Calculated properties

| crystal | symmetry | case | functional | remark | valence band maximum below the vacuum level [eV] |
|---|---|---|---|---|---|
| ZnHg2Te3 (101) surface | Cc | top layer Te, then Hg2ZnTe, from the bulk band edges | HSE06 | - | 5.34 |
| MoCaSr2O6 (100) surface | Pmmn | top layer O, then O, from the bulk band edges | r2SCAN | - | 6.11 |
| TlSeS (001) surface | C2 | - | r²SCAN+rVV10 | - | 4.50 |
| WSrBa2O6 (010) surface | C2/m | film 6.0 angstroms in thickness | r²SCAN+D3(BJ)-ATM | - | 4.58 |
| zircon-type VGdO4 (101) surface | - | top layer Gd, then 2 O, from the bulk band edges | r2SCAN | - | 5.95 |
| UCr2Ba4S9 (10-10) surface | P321 | top layer S, then half a plane of S and Ba, from the bulk band edges | r²SCAN+rVV10 | - | 5.28 |
| Mg2BO4H (031) surface | Pnma | - | r²SCAN+rVV10 | - | 6.13 |
| Pr2B4O8ICl (001) surface | P-1 | - | r²SCAN+rVV10 | 4f levels left out | 7.11 |
| Ga4CdSb4S (01-120) surface | R3m | top layer half a plane of CdS, then Ga4Sb4, from the bulk band edges | r²SCAN+rVV10 | - | 4.69 |
| CaMgSb2 | Pmmn | (100) surface, 8.7 Å film | HISS | - | 4.09 |
| LaRbF4 (100) surface | Pnma | top layer half a plane of F, then F, from the bulk band edges | HSE06 | - | 9.53 |
| V2O3 (011) surface | Iba2 | top layer VO2, then V2O2, from the bulk band edges | r²SCAN+U | - | 4.31 |